Computed values

Within r2SCAN+D3(BJ), silicon carbide (SiC) [Cmmm, no. 65] (+1.6% biaxial strain in the (001) plane, other dimensions held) is found to have an energy relative to the unstrained cell of 6.771 meV/atom and a mean in-plane stress, positive in tension of 4.657 GPa. F6In3Sc [Fmmm, no. 69] was studied in r2SCAN meta-GGA, where its volume equals 19.0 Å³/atom. Within r2SCAN+rVV10, a hexagonal NbN(10-11)/fluorite-type NiSi2(111) stack is found to have a work of separation of 3.00 J/m², a shortest distance across of 2.52 Å and a contact potential of -0.899 eV. Within PBEsol+DMFT, CCa2Ni6Sn [R-3m, no. 166] (+2.4% biaxial strain in the (0001) plane) is found to have a largest lasting moment of a d shell in the paramagnet of 0.068 μB, a largest instantaneous moment of a d shell of 0.983 μB and a mass enhancement of the quasiparticles of 1.378. Mn2Se4V [C2/m, no. 12] was studied in r2SCAN meta-GGA, where its rms displacement along one axis at 0 K (Mn) equals 0.048 Å, its rms displacement along one axis at 0 K (V) equals 0.047 Å and its rms displacement along one axis at 0 K (Se) equals 0.043 Å. Within r2SCAN meta-GGA, quartz-type BPO4 [P3121] (at 600 K) is found to have a frequency below which heat is carried in 100 nm grains (50%) of 141 cm-1 and a frequency below which heat is carried in 100 nm grains (90%) of 403 cm-1. CoFeP2Y [I-4m2, no. 119] was studied in r2SCAN meta-GGA, where its states at the Fermi level per eV per atom of its element (Y 4d) equals 0.39, its states at the Fermi level per eV per atom of its element (Fe 3d) equals 0.69, its states at the Fermi level per eV per atom of its element (Co 3d) equals 0.66 and its states at the Fermi level per eV per atom of its element (P 3p) equals 0.13. Pb4Zr3TiO12 [I4mm] was studied in r2SCAN meta-GGA, where its density equals 7.85 g/cm³, its energy above competing phases equals 40 meV/atom and its cohesive energy equals 6.01 eV/atom. zirconium silicon telluride (ZrSiTe) [P4/nmm, no. 129] was studied in rev-vdW-DF2, where its net magnetic moment equals 0.00 μB/atom. WTe2 [R3m] was studied in HSE06 hybrid DFT, where its calculated smallest direct gap equals 1.466 eV. Ir2La6Ni [P21/c, no. 14] was studied in r2SCAN meta-GGA, where its mean Bader charge (La) equals 0.96 e, its mean Bader charge (Ni) equals -1.46 e and its mean Bader charge (Ir) equals -2.16 e. Within r2SCAN+U, B2MnO16S4 [P21/c, no. 14] is found to have a net magnetic moment of 0.00 μB/atom. a-InSnGaOx (In:Sn:Ga = 64:29:7) was studied in r2SCAN+rVV10 (remark: a learned potential made the glass), where its electronic dielectric constant equals 4.40 and its static dielectric constant equals 15.6. Ga7P4Sb3 [R3m, no. 160] was studied in PET-OMat-S (machine-learned potential), where its elastic constant C44 equals 29.48 GPa, its Poisson's ratio (Hill average) equals 0.261, its Vickers hardness (empirical estimate) equals 4.874 GPa, its longitudinal speed of sound in a polycrystal equals 4.610 km/s, its transverse speed of sound in a polycrystal equals 2.621 km/s and its elastic Debye temperature equals 298.0 K. The (100) surface of FeIn3Ti2O10 [P21] (ending in O over O and 2 O, from the bulk band edges) was studied in HSE06 hybrid DFT, where its surface electron affinity equals 3.81 eV. Within r2SCAN meta-GGA, Ir2NbSi [Cmcm, no. 63] is found to have an interband ε2 (0.5 eV) of 18, an interband ε2 (0.75 eV) of 22, an interband ε2 (1 eV) of 28, an interband ε2 (1.25 eV) of 26, an interband ε2 (1.5 eV) of 30 and an interband ε2 (2 eV) of 31.